Simulation summary

compound  space group  functional  remark  formation energy [eV per atom]
orthorhombic CrLa2N3  Immm  r²SCAN+rVV10  -  -1.34
tetragonal Mn4Y3LaSi4  P4mm  r2SCAN  -  -0.65
rhombohedral Ag3SF  R3  r2SCAN  -  -0.56
rhombohedral V4Pd3CaO12  R-3  r²SCAN+U  -  -1.97
cubic CoMn  Pm-3m  r2SCAN  -  -0.12
SrCuAl2Si  I4mm  r2SCAN  -  -0.41
orthorhombic HgMg2Te3  Fdd2  r2SCAN  -  -0.76
CsFe2PdCl8  C2/m  r²SCAN+U+rVV10  -  -1.14
Sr2Zn2OSe2F2  I4/mmm  r2SCAN  -  -2.39
Sr5FeMo4O15  C2/m  r2SCAN  -  -2.62
hexagonal TaMoSe4  P-6m2  BEEF-vdW  -  -0.69
CuPtSe4  P2/m  r2SCAN  -  -0.23
triclinic ordered RbSbTe0.5Se1.5  P1  LDA  doubtful: it includes the strain energy of another functional's geometry  -0.61
orthorhombic AuRb2F  Pnma  r²SCAN+rVV10  -  -1.51
orthorhombic Si2S  Cmcm  r²SCAN+D4  -  -0.28
cubic ordered Mg0.25Cd0.75S  P-43m  r2SCAN  -  -1.02